{"compound": "K2LiSb", "space_group": "R3m", "method": "optB88-vdW", "formation energy per atom [eV/atom]": -0.57}
{"compound": "La4Pt2I3", "space_group": "P-3m1", "method": "r2SCAN+rVV10", "unscreened plasma energy of the conduction electrons [eV]": 1.98, "lowest unscreened intraband plasma energy over electric-field directions [eV]": 0.44, "lowest plasmon energy ħω_pl [eV]": 10.33, "solar absorptance of an opaque sample [%]": 64, "visible light transmission (VLT) through a 10 nm film [%]": 62, "hyperbolic bandwidth [eV]": 0.00}
{"compound": "LaUMoO6", "space_group": "P-31c", "method": "r2SCAN+U shifted to the HSE06 gap", "long-wavelength refractive index": 2.24, "high-frequency dielectric constant": 5.01, "refractive index at a wavelength of 589 nm": 2.27, "static electronic birefringence": 0.262, "refractive-index anisotropy at 589 nm": 0.196, "photon energy hν at the 1 per micron onset of direct absorption [eV]": 1.67}
{"compound": "Mg2InN", "space_group": "P63/mmc", "method": "r2SCAN meta-GGA", "calculated band gap Eg [eV]": 0.00}